Simulation summary

Sc3Se2S2 (C2/m) / DFT-r2SCAN / Sc root mean square displacement (1D RMSD) at 0 K 0.047 Å / Se root mean square displacement (1D RMSD) at 0 K 0.041 Å / S root mean square displacement (1D RMSD) at 0 K 0.049 Å